ZnSn2 in Fm-3m, no. 225, Li_Zn, 1 in 8
functional: DFT-r2SCAN
lattice constant a: 6.670 Å
mean distance from the doped site to its 8 nearest neighbours: 2.863 Å
change in volume per atom: -0.730 %

2H delafossite YCuO2, -0.8% uniaxial strain along [0001]
functional: DFT-PBEsol
volume: 15.0 Å³ per atom

SrMnCuAs2 in I-4m2, no. 119
functional: DFT-r2SCAN
field gradient Vzz (As): -4.88 ×10²¹ V/m²
field gradient's asymmetry (As): 0.07
quadrupole coupling size (As): 36.7 MHz
highest NQR line (As): 18.4 MHz

LiPbInBr4 in P2_1/m, no. 11
functional: r2SCAN+rVV10
electrons per atom (filled shells, Br 4p): 5.5
band centre from the valence band top (filled shells, Br 4p): -2.05 eV

ordered BaMg0.5Zn1.5Ge2 in P-4m2, no. 115
functional: DFT-r2SCAN
states at the Fermi level per eV per atom of its element (Ba 5d): 0.18
states at the Fermi level per eV per atom of its element (Zn 3d): 0.014
states at the Fermi level per eV per atom of its element (Ge 4s): 0.034
states at the Fermi level per eV per atom of its element (Ge 4p): 0.46

BaFePtP2 in F222, no. 22
functional: optB88-vdW
density of states within about 0.4 eV of the Fermi level: 0.658 states/eV per atom
largest spin moment on one atom: 1.409 μB

LaSi/Cd2SeTe(110) Schottky junction
functional: DFT-r2SCAN
interface energy: -1.05 J/m²

CaBi3Ru4O14 in C2
functional: DFT-r2SCAN
plasma frequency: 1.65 eV
rms Fermi velocity: 2.46 ×10⁵ m/s
resistivity times mean free path: 47.8 ×10⁻¹⁶ Ω m²
lowest plasma frequency: 1.22 eV
highest plasma frequency: 2.11 eV
resistivity times mean free path along best axis: 29.0 ×10⁻¹⁶ Ω m²

RbTlBe2F6 in Imma, no. 74
functional: DFT-HSE06
computed band gap: 5.45 eV

Cs2AgHgF6 in I4/mmm, no. 139
functional: DFT-r2SCAN
Neel temperature: 13 K
mean field temperature: 23 K
Curie Weiss temperature: -8.0 K
magnon bandwidth: 17 meV

EuAuGe in P-6m2
functional: DFT-HSE06
remark: doubtful
density of states within about 0.2 eV of the Fermi level: 0.259 states/eV per atom

BaEuCl2F2 in P4mm, no. 99
functional: DFT-r2SCAN
energy above hull: 18 meV/atom
cohesive energy: 4.98 eV/atom
density: 5.14 g/cm³

Mg3CuAl3Ge2 in P-62m, no. 189
functional: DFT-PBEsol
lowest optical phonon at the zone centre (negative if imaginary): 114.4 cm⁻¹
resistivity from phonons at 300 K (in the basal plane): 19.23 μΩ cm
resistivity from phonons at 300 K (along c): 14.67 μΩ cm
electron-phonon coupling constant λ: 0.423
electrons' mean free path at 300 K: 9.043 nm

NiOs2O6 in R3, no. 146
functional: r2SCAN+U
largest atomic moment: 1.62 μB
magnetisation: 0.23 T

tetragonal CuInTe2(110)/cubic CdSe(110) heterointerface
functional: r2SCAN+rVV10 with dielectric-dependent hybrid r2SCAN band edges
remark: this method missed its lab check
conduction offset (film less substrate): 0.37 eV

Zr2TiRh5 in Pbam, no. 55
functional: DFT-r2SCAN
mean Bader charge (Zr): 1.70 e
mean Bader charge (Ti): 1.52 e
mean Bader charge (Rh): -0.98 e